Calculated properties

At the r²SCAN level, Rh2FeAl in Fm-3m shows a mass per unit volume of 8.99 g/cm^3, an energy above the lowest-energy combination of other phases of -14 meV/atom, a cohesive energy of 5.51 eV per atom and a Fermi-level density of states of 0.95 per eV per atom. Experiment gives I1 In1 (Cmcm) a cohesive energy of 2.35 eV per atom. Experiment gives I1 In1 (orthorhombic, Cmcm) a density of 5.31 g/cm³ (298 K). At the r²SCAN level, I1 In1 in Fm3̄m shows a mass per unit volume of 4.73 g/cm^3, an energy above the lowest-energy combination of other phases of 37 meV/atom and a cohesive energy of 2.33 eV per atom. According to r²SCAN, YMo6Se8 in R-3 has a mass per unit volume of 6.97 g/cm^3, an energy above the lowest-energy combination of other phases of 13 meV/atom, a cohesive energy of 4.71 eV per atom and a Fermi-level density of states of 0.50 per eV per atom. In the lab, YC2 (I4/mmm) shows a density of 4.53 g/cm³ (tetragonal) and a cohesive energy of 6.81 eV per atom (tetragonal, atomization energy from thermochemical data at 298 K). At the GGA-PBE level, CaC2-type YC₂ shows a mass per unit volume of 4.48 g/cm^3, an energy above the lowest-energy combination of other phases of 63 meV/atom, a cohesive energy of 6.85 eV per atom and a Fermi-level density of states of 0.26 per eV per atom. According to GGA-PBE, HfCo3Si2 in P6/mmm has a mass per unit volume of 8.94 g/cm^3, an energy above the lowest-energy combination of other phases of 27 meV/atom, a cohesive energy of 5.76 eV per atom and a Fermi-level density of states of 0.49 per eV per atom. At the r²SCAN level, LiNbO3-type LiReO₃ shows a mass per unit volume of 8.02 g/cm^3, a cohesive energy of 5.39 eV per atom and a Fermi-level density of states of 0.33 per eV per atom. As measured, Pd1 Te2 (Cd(OH)2 (C6) type, P-3m1) has a density of 8.3 g/cm³ (single crystal, X-ray density). According to r²SCAN, Pd1 Te2 in Pa3̄ (non-spin-polarized) has a mass per unit volume of 8.07 g/cm^3, a cohesive energy of 3.17 eV per atom and a Fermi-level density of states of 0.477 per eV per atom. At the r2SCAN+rVV10 level, As1 Sb2 Te2 in C2/m shows a mass per unit volume of 6.23 g/cm^3, a cohesive energy of 2.78 eV per atom and a Fermi-level density of states of 0.179 per eV per atom. At the r²SCAN level, Au11 K3 Pd4 in P6/mmm shows a mass per unit volume of 12.13 g/cm^3, an energy above the lowest-energy combination of other phases of 10 meV/atom, a cohesive energy of 3.36 eV per atom and a Fermi-level density of states of 0.23 per eV per atom. At the r²SCAN level, LaBeN2 in I-42d shows a mass per unit volume of 6.05 g/cm^3 and a Fermi-level density of states of 0.51 per eV per atom. At the r2SCAN+rVV10 level, Fe1 Ru4 Sn2 Ti1 in I4₁/amd shows a mass per unit volume of 10.39 g/cm^3, an energy above the lowest-energy combination of other phases of 5 meV/atom, a cohesive energy of 5.84 eV per atom and a Fermi-level density of states of 0.23 per eV per atom. At the r²SCAN level, Ag2 Ga1 Ho1 in Fm3̄m shows a mass per unit volume of 9.73 g/cm^3, an energy above the lowest-energy combination of other phases of 95 meV/atom and a Fermi-level density of states of 0.31 per eV per atom. According to GGA-PBE, Ca1 In5 Sn2 in I4/mmm has a mass per unit volume of 6.43 g/cm^3, an energy above the lowest-energy combination of other phases of 32 meV/atom, a cohesive energy of 2.63 eV per atom and a Fermi-level density of states of 0.57 per eV per atom. In the lab, MgPo (P63/mmc) shows a density of 6.7 g/cm³ (NiAs type, calculated from lattice parameters). At the r2SCAN+rVV10 level, NiAs-type MgPo shows a mass per unit volume of 6.81 g/cm^3 and a cohesive energy of 2.85 eV per atom. At the r²SCAN level, Cd1 O6 Sb2 in P3̄1m shows a mass per unit volume of 6.49 g/cm^3, an energy above the lowest-energy combination of other phases of -47 meV/atom and a cohesive energy of 4.12 eV per atom. According to r²SCAN, Co1 Ir4 Re1 in Amm2 has a mass per unit volume of 20.39 g/cm^3, a cohesive energy of 6.86 eV per atom and a Fermi-level density of states of 0.78 per eV per atom. Experiment gives AlPO4 (berlinite (α-quartz type), P3121) a density of 2.618 g/cm³ (298 K, X-ray diffraction). According to GGA-PBE, beta-cristobalite AlPO₄ has a mass per unit volume of 1.88 g/cm^3, an energy above the lowest-energy combination of other phases of 16 meV/atom and a cohesive energy of 5.85 eV per atom. At the r2SCAN+rVV10 level, Ba1 Mn5 Sb4 in I4̄m2 shows a mass per unit volume of 5.66 g/cm^3, an energy above the lowest-energy combination of other phases of 56 meV/atom and a cohesive energy of 3.49 eV per atom. At the r²SCAN level, Ba2 Cr1 O6 Ru1 in R3m shows a mass per unit volume of 6.58 g/cm^3 and a cohesive energy of 5.48 eV per atom. According to r2SCAN+rVV10, Ba1 Bi1 F6 in P1 has a mass per unit volume of 6.58 g/cm^3, an energy above the lowest-energy combination of other phases of 43 meV/atom and a cohesive energy of 4.32 eV per atom. At the GGA-PBEsol level, AlBP2 in P3m1 shows a mass per unit volume of 2.628 g/cm^3, an average distance from each atom to its closest neighbor of 2.079 Å, a lattice parameter a of 3.486 Å, a lattice parameter c of 5.988 Å and an average distance from the P site to its first coordination shell of 2.132 Å. At the r²SCAN level, NaCdF3 in R3c shows a mass per unit volume of 4.50 g/cm^3, an energy above the lowest-energy combination of other phases of 20 meV/atom and a cohesive energy of 3.61 eV per atom. According to r2SCAN+U, Fe1 K1 O2 in P4₁2₁2 has a mass per unit volume of 3.26 g/cm^3. At the r2SCAN+rVV10 level, NaLiIn2Po4 in I-4 shows a mass per unit volume of 5.93 g/cm^3, an energy above the lowest-energy combination of other phases of 42 meV/atom and a cohesive energy of 2.73 eV per atom. At the r2SCAN+rVV10 level, Bi1 F6 Li1 Na2 in Pmn2₁ shows a mass per unit volume of 4.85 g/cm^3, an energy above the lowest-energy combination of other phases of 63 meV/atom and a cohesive energy of 4.03 eV per atom. According to r2SCAN+rVV10, Hg1 S3 Zn2 in Imm2 has a mass per unit volume of 5.59 g/cm^3, an energy above the lowest-energy combination of other phases of 21 meV/atom and a cohesive energy of 2.93 eV per atom. According to r²SCAN, LaIrZn2 in Cmcm has a mass per unit volume of 9.70 g/cm^3, a cohesive energy of 4.05 eV per atom and a Fermi-level density of states of 0.53 per eV per atom. At the r2SCAN+rVV10 level, In1 Na2 Pb1 in P4/mmm shows a mass per unit volume of 5.79 g/cm^3, an energy above the lowest-energy combination of other phases of 65 meV/atom, a cohesive energy of 2.18 eV per atom and a Fermi-level density of states of 0.43 per eV per atom. At the GGA-PBE level, Ba3 Cr1 S5 in I4/mcm shows a mass per unit volume of 4.20 g/cm^3, an energy above the lowest-energy combination of other phases of 15 meV/atom and a cohesive energy of 4.42 eV per atom. According to r2SCAN+rVV10, Cd1 Cs2 Sn1 Te4 in I4̄2m has a mass per unit volume of 5.39 g/cm^3, an energy above the lowest-energy combination of other phases of -27 meV/atom and a cohesive energy of 2.87 eV per atom. When unstrained BN (cubic, zincblende, F-43m) is measured, the density is 3.48 g/cm³ (theoretical density). At the GGA-PBEsol level, c-BN (-3% equibiaxial strain in (001)) shows a mass per unit volume of 3.682 g/cm^3, an average distance from each atom to its closest neighbor of 1.538 Å, a shortest B–neighbor distance in the first coordination shell of 1.538 Å, a first-shell B bond distance (max.) of 1.538 Å and a relative change in the (001) interplanar spacing of 1.361 %. According to r2SCAN+rVV10, Bi4O5Se in P2/c has a mass per unit volume of 9.41 g/cm^3 and a cohesive energy of 3.91 eV per atom.